DFT results

| Crystal | Symmetry | System | Functional | Result |
|---|---|---|---|---|
| Zr2ZnN | R-3m | - | HSE06 | calculated band gap 0.0 eV |
| LiRu₂B₂ | P4/mbm | - | r2SCAN | calculated band gap 0.0 eV |
| Na3Ga3GeO8 | R-3m | - | HSE06 | calculated direct gap Eg^dir 5.29 eV; bandgap calculated with spin–orbit coupling (SOC) 5.19 eV |
| PdIn2Br4Cl2 | I4/mmm | - | LDA | V/N 25 Å^3/atom |
| RbPt2S3 | R-3m | Br on S's site, in the growth that favours it most | r2SCAN with HSE06 band edges | formation energy with the Fermi level at midgap 2.14 eV |
| Li₄CuPu₃Se₈ | C2/m | - | r2SCAN | size of the spin moment per copper atom with spin-orbit interaction included 0.31 μ_B |
| SrIr2In2 | I4/mmm | Al substituting for In, 1 in 10 | HSE06 | ΔE_sub -0.7 eV |
| VZr2TiN4 | Cmmm | - | MACE-MPA-0 (machine-learned potential) | E_f -1.5 eV atom⁻¹ |
| Pd₇Cu | Fm3̄m | zinc-for-copper substitution (ZnCu), 1 in 4 | PBEsol | lattice constant a 7.697 angstrom; average distance from the dopant site to its 12 nearest neighbors 2.727 angstrom; volume change per atom 0.270 % |
| (112̄) Ba₃Zn₂As₄ surface | C2/m | terminated by Zn over As | r2SCAN+rVV10 | average surface stress (fxx + fyy)/2 (positive in tension) 0.5 N/m |
| Ca2Zn5Ga3 | Ibam | - | r2SCAN | interband contribution to ε2 at 3 eV 13; interband contribution to ε2 at 5 eV 5.4 |
| SrYIn₂ | P4/mmm | - | r2SCAN | hyperbolic bandwidth 0.00 eV; interband ε2 averaged over 800–2500 nm 23 |